Simulation summary

According to r2SCAN+rVV10, LaThN2I (#11) has a conduction-band effective mass at 10° from the normal to the (001) plane of 0.75 m_e, an electron effective mass along b of 0.80 m_e and an electron mass 10° off the a-axis of 1.1 m_e.
At the EAM (force field) level, Ni4Ag (R-3m) (on the lattice of Pd4Ag) shows a lowest ω_opt(Γ) (< 0 if imaginary) of 28.48 cm⁻¹.
At the HSE06 level, C16H16Cl2N2O3 (#2) shows a calculated bandgap energy of 3.57 eV.
At the HSE06 level, neutral v_{Al} (site 3 of 3) in Sc4Al3N7 (#8) (42 atoms per supercell, pure elements as reference) (remark: doubtful: it includes the strain energy of another functional's geometry) shows a ΔE_f of 8.80 eV.
At the r2SCAN+rVV10 level, cubic Y3Al5O12(100)/orthorhombic SiSe2(010) shows a work per unit area to separate the interface into two free surfaces of 0.42 J m-2, a shortest nearest-neighbour distance across the interface of 2.51 Å and a potential step due to the interface dipole of 0.56 eV.
At the r²SCAN level, Y4Co2In5 (P2/m) shows a bulk resistivity times mean free path along the axis where the product is largest of 34.5 ×10⁻¹⁶ Ω m² and a transport spin polarization P_t of 24 %.
At the r²SCAN level, Ca3RhGa3 (C2/m) shows a partial DOS of Ca 3d states at E_F per eV and Ca atom of 0.40, a partial DOS of Rh 4d states at E_F per eV and Rh atom of 0.47, a partial DOS of Ga 4s states at E_F per eV and Ga atom of 0.041 and a partial DOS of Ga 4p states at E_F per eV and Ga atom of 0.70.
According to r2SCAN+rVV10, CsCdPuSe3 (Cmcm) has an electron effective mass m_e* along the c direction of 1.9 m_e and an effective mass of electrons along the crystallographic a axis of 5.7 m_e.